DFT results

tetragonal AgGeBSe4 in I-4 was studied in r2SCAN+rVV10, where its net moment equals 0.00 μB/formula unit. Ba2NiRhSi2 in P-4m2 was studied in r2SCAN+rVV10, where its net moment per formula unit equals 0.00 μB. Within GGA-PBEsol, tetragonal MgCoTe2 in P-4m2 (remark: not the ground state; doubtful) is found to have a magnetic moment of 1.20 μB per formula unit. Within r²SCAN, Re6MnB3 in P63mc is found to have a magnetic moment of 0.00 μB/formula unit. monoclinic SrLa2NiTe5 in P21/m was studied in r²SCAN, where its magnetic moment equals 0.6 μB per formula unit. Within LDA+U, trigonal CoBi2O6 in P-31m (remark: other calculations of this phase find no net moment) is found to have a total spin moment per formula unit of 3.05 μB. Within PBEsol+SOC, tetragonal MnFe4Al3 in P4/mmm (remark: doubtful: the run may have ended in a false, metastable or unconverged electronic or spin state) is found to have a total spin moment of 1.98 μB per formula unit. Within r²SCAN, monoclinic Hf3BN5 in P2/m is found to have a total spin moment of 0.00 μB per formula unit. Within r2SCAN+rVV10, CrNb3Se10 in Cm (remark: the magnetic order is undecided) is found to have a net moment of 2.5 μB/formula unit. monoclinic Mn4GaAl5 in C2/m was studied in r2SCAN+rVV10, where its total magnetic moment equals 11.36 μB/formula unit. Within r²SCAN, tetragonal Ta2VIr2PtAl2Sb in I-4m2 is found to have a net moment per formula unit of 0.00 μB. Within r²SCAN, trigonal Y2ScZrO5N in P31m is found to have a net magnetisation per formula unit of 0.00 Bohr magnetons. orthorhombic LuCoNi in Imma was studied in r²SCAN, where its magnetic moment equals 1.16 μB per formula unit. cubic vanadium dioxide in Fm-3m was studied in BEEF-vdW (remark: another spin order may be lower), where its total spin moment equals 1.00 μB per formula unit. Within r2SCANh, tetragonal NaMg2NSe in P4/mmm is found to have a net moment of 0.00 μB/formula unit. orthorhombic Cr2PdNi3P3 in Amm2 was studied in r²SCAN (remark: another spin order may be lower), where its magnetic moment equals 5.34 μB/formula unit. Within r²SCAN, monoclinic Ba6PtIn2 in P21/c is found to have a magnetic moment of 2.01 μB/formula unit. HfCoAl2 in Cmcm was studied in LDA, where its total spin moment equals 0.00 μB per formula unit. Within r2SCAN+D4, ThTeF2 in Pmma is found to have a magnetic moment of 0.00 μB per formula unit. BaGa2ZrO6 in P-1 was studied in r²SCAN, where its net magnetic moment equals 0.00 μB/formula unit. Mg2V3O8 in P63mc was studied in HSE (remark: the magnetic order is undecided), where its total spin moment equals 3.00 μB/formula unit. MgIn2VF6 in Fm-3m was studied in r2SCAN+U, where its total spin moment equals 3.0 μB/formula unit. hexagonal silicon pyrophosphate in P63/m was studied in r2SCAN+rVV10, where its magnetic moment per formula unit equals 0.00 μB. tetragonal Cu2BeGeS4 in I-42m was studied in HSE, where its magnetic moment equals 0.00 μB per formula unit. Within r²SCAN, cubic Os3Ga2As5 in I-43m is found to have a magnetic moment per formula unit of 0.00 μB. orthorhombic dichromium boride in Fddd was studied in r²SCAN, where its magnetic moment equals 0.00 μB per formula unit. Within r²SCAN, tetragonal Sc35GeN32 in P4/mmm is found to have a total magnetic moment per formula unit of 0.00 μB. Within r²SCAN, trigonal GaGeO3 in P-31m is found to have a net magnetic moment of 0.00 μB per formula unit. tetragonal Hg4BeSe5 in I-4 was studied in r2SCAN+rVV10, where its net moment equals 0.00 μB/formula unit. Within r2SCAN+rVV10, orthorhombic strontium selenite in Pnma is found to have a total magnetic moment of 0.00 μB/formula unit. Within r²SCAN, tetragonal neodymium oxybromide in P4/nmm (remark: not the ground state) is found to have a net magnetic moment of 3.0 μB per formula unit. hexagonal VNbTe4 in P-6m2 was studied in LDA (remark: another spin order may be lower), where its net moment per formula unit equals 0.77 μB.